Simulation summary

ScGdSb (P4/nmm) by r2SCAN+rVV10 -> log moment slope with log volume 0.12, hydrostatic bulk modulus 72.4 GPa
Ni3Co7 (Amm2) by r²SCAN -> log moment slope with log volume 0.41, hydrostatic bulk modulus 219 GPa
CrNbSe4 (P-6m2) by r2SCAN+rVV10 -> log moment slope with log volume 0.51, hydrostatic bulk modulus 33.4 GPa
Hf2RhAl3 (P63/mmc) by r²SCAN -> log moment slope with log volume 1.02, hydrostatic bulk modulus 150 GPa
Ti5S8 (C2/m) by r²SCAN -> log moment slope with log volume 13.8, hydrostatic bulk modulus 72.3 GPa
Sc6SiTe2 (Pnma) by r²SCAN -> log moment slope with log volume 3.28, hydrostatic bulk modulus 74.5 GPa
NbMn4Rh (F-43m) by r²SCAN -> log moment slope with log volume 1.57, hydrostatic bulk modulus 98.2 GPa
LuFe6Ga6 (Immm) by r²SCAN -> log moment slope with log volume 1.13, hydrostatic bulk modulus 127 GPa
Mn12Dy2P7 (P-6) by r²SCAN (remark: 4f moments left out) -> log moment slope with log volume 1.29, hydrostatic bulk modulus 89.0 GPa
Ta6CoSn2 (P-62m) by r²SCAN -> log moment slope with log volume 4.64, hydrostatic bulk modulus 187 GPa
MoSi2O6 (C2/c) by r2SCAN+U -> log moment slope with log volume 0.10, hydrostatic bulk modulus 110 GPa
SnCoMg4 (Immm) by r²SCAN -> log moment slope with log volume 0.71, hydrostatic bulk modulus 49.0 GPa